Calculated properties

Task: estimate the DFT-r2SCAN result for Mo$_3$Re (P4/mmm, no. 123).
Answer: volume of the conventional unit cell 61.85 Å³, number of atoms in the cell 4 and volume per atom 15.46 Å³

Q: What does vdW-DF2 give for LiBiS (P2$_1$/m, no. 11)?
A: The volume of the conventional unit cell (Z = 2) is 164.8 Å³.

Q: What does DFT-PBEsol give for Hf3W2C2N3 (R3m)?
A: The volume of the conventional unit cell (hexagonal axes) is 333.4 Å³ and the number of atoms in the cell is 30.

Q: What does OFR2 give for TiCd$_2$ (P4/nmm, no. 129)?
A: The volume of the conventional unit cell (Z = 2) is 114.8 Å³.

Q: What does DFT-r2SCAN give for Pt$_2$Ga$_3$ (P-3m1, no. 164)?
A: The volume of the conventional unit cell (5 atoms) is 81.80 Å³.

Q: What does r2SCAN+rVV10 give for C17H14N2O (P-1)?
A: The volume of the conventional unit cell is 633.1 Å³ and the number of formula units Z is 2.

Task: estimate the SevenNet-l3i5 (machine-learned potential) result for SrCdH$_4$F$_8$ (F222, no. 22).
Answer: volume of the conventional unit cell 666.3 Å³ and number of atoms in the cell 56

Task: estimate the rev-vdW-DF2 result for AlBN$_2$ (C2/m, no. 12).
Answer: volume of the conventional unit cell (16 atoms) 174.4 Å³ and volume per atom 10.90 Å³

Q: What does DFT-HSE06 give for RbAuI$_2$ (I4/mcm, no. 140)?
A: The volume of the conventional unit cell (16 atoms) is 726.6 Å³.

Task: estimate the DFT-r2SCAN result for Mg3Ga2S6 (R-3m).
Answer: volume of the conventional unit cell (hexagonal axes) 658.0 Å³ and number of formula units Z 3

Task: estimate the vdW-DF3-opt2 result for Bi$_4$GeTe$_7$ (P-3m1, no. 164).
Answer: volume of the conventional unit cell (12 atoms) 398.9 Å³ and volume per atom 33.24 Å³

Q: What does PET-OMat-S (machine-learned potential) give for La$_2$Al$_4$SnSi$_3$ (Amm2, no. 38) (remark: doubtful: it relaxed to a cell whose proportions differ from the given one's by over 8%)?
A: The volume of the conventional unit cell is 420.8 Å³ and the number of formula units Z is 2.